DFT results

4H-Si (P6_3/mmc, #194) | DFT-PBE | cell volume (8 atoms) 163.4 Å³ | volume per atom 20.42 Å³